Simulation summary

r2SCAN run on V3Cr2Au (P4/mmm) finished: real permittivity ε′ at 633 nm = 9.1, imaginary part of the dielectric function at 633 nm = 26
PBEsol run on BaZrCu intermetallic (P4/nmm, #129), using the BaZrPt cell parameters finished: room-temperature resistivity = 92.8 μΩ·cm